Calculated properties

[r²SCAN] YFeSn3 (#38): total magnetic moment = 0.00 μB per formula unit
[r²SCAN] Sc2PtIn (#123): total magnetic moment = 0.00 μB per formula unit
[r²SCAN] LaMn2C3 (#63): total magnetic moment = 0.00 μB per formula unit
[r2SCAN+rVV10] Si2O3Cl2 (I213): total magnetic moment = 0.00 μB per formula unit